- AlGa₂La₃Mg₃Si₃ (space group No. 5): GGA-PBEsol volume of the unit cell (24 atoms) 548.6 Å³
- Na3SbBr6 (space group P21/c): r²SCAN+rVV10 volume of the unit cell 572.6 Å³, number of formula units Z 2